DFT results

When BaLaZn2Sn2 (P-3m1) is calculated with r2SCAN meta-GGA, the unit cell volume (Z = 1) is 173.8 Å³ and the volume per atom is 28.97 Å³.
When Ru3 Ta4 (P6/mmm, no. 191) is calculated with r2SCAN meta-GGA, the unit cell volume is 114.4 Å³, the number of formula units Z is 1 and the volume per atom is 16.34 Å³.
We ran DFT (PBE) on Na1 P1 Sn1 (P6₃mc, no. 186) and found that its conventional cell volume is 158.2 Å³, its number of atoms in the cell is 6 and its volume per atom is 26.37 Å³.
We ran r2SCAN meta-GGA on Ca2 H1 N1 (Fd3̄m, no. 227) and found that its unit-cell volume is 1025 Å³ and its number of formula units Z is 16.
We ran r2SCAN meta-GGA on Lu2NiO4 (Fmmm) and found that its volume of the unit cell is 320.6 Å³ and its number of formula units Z is 4.
When γ-Sr₃WO₆ is calculated with r2SCAN meta-GGA, the unit cell volume (Z = 12) is 1720 Å³.
We ran MACE-MPA-0 (machine-learned potential) on Cd2 Mn2 O7 (Fd3̄m, no. 227) and found that its unit cell volume is 1006 Å³ and its number of formula units Z is 8.
When Bi1 Sb3 Y4 (Fmmm, no. 69) is calculated with r2SCAN meta-GGA, the volume of the conventional unit cell (32 atoms) is 971.6 Å³ and the volume per atom is 30.36 Å³.